DFT results

At the r2SCAN+U shifted to the HSE06 gap level, rhombohedral MnNiBi<sub>2</sub>O<sub>6</sub> (R3) shows a refractive index at 589 nm (across c) of 2.87 and a refractive index at 589 nm (along c) of 2.79.